Computed values

r²SCAN predicts that CoW (space group R-3m) has a total magnetic moment of 0.4 μB per formula unit.
r²SCAN+rVV10 gives ThCr2Si2-type BaCu2S2 a total magnetic moment of 0.00 μB per formula unit.